Computed values

RbCuO2 (Cmcm) by r²SCAN+D3(BJ) => unit cell volume 303.2 Å³, number of formula units Z 4
DyWB4 (Pbam) by DFT (PBEsol) => unit cell volume (Z = 4) 247.0 Å³, volume per atom 10.29 Å³
CsLiZnS2 (C2/c) by r2SCAN meta-GGA => unit cell volume (20 atoms) 469.1 Å³
BaCuNiP4 (I-4m2) by r2SCAN meta-GGA => unit cell volume 253.2 Å³, number of formula units Z 2